Simulation summary

Compound; Space group; Method; Optical absorption edge at 1 μm⁻¹ (direct transitions only) [eV]; Theoretical absorption threshold measured from the band-gap energy [eV]; Optical absorption edge at 10 μm⁻¹ (direct transitions only) [eV]; Direct optical absorption coefficient α at λ = 589 nm [per μm]; Ideal solar cell efficiency for a 0.5 μm thick absorber with direct absorption only [%]
Br₈PuRbSn₂; No. 2; r2SCAN+rVV10 shifted to the HSE06 gap; 3.51; 0.56; 5.16; 0.00; 0.8
AsBr₆RbTl₂; No. 148; r2SCAN+rVV10 shifted to the HSE06 gap; 3.88; 0.24; 3.89; 0.00; 0.1
F₅HfNaORb₂; No. 107; r2SCAN shifted to the HSE06 gap; 6.94; 0.32; 7.97; 0.00; 0.0
F₆NaTl₂Y; No. 12; r2SCAN shifted to the HSE06 gap; 5.50; 0.03; 5.79; 0.00; 0.0
RbH2PO2; Pnma; r2SCAN shifted to the HSE06 gap; 6.99; 0.21; 7.46; 0.00; 0.0
AcSBr; P21/c; r2SCAN+rVV10 shifted to the HSE06 gap; 4.21; 0.09; 4.67; 0.00; 0.0
F₂Ge; No. 19; r2SCAN+rVV10 shifted to the HSE06 gap; 5.64; 0.45; 5.91; 0.00; 0.0
Ac₃O₈PuRb₃; No. 166; r2SCAN shifted to the HSE06 gap; 3.32; 0.32; 5.87; 0.00; 1.3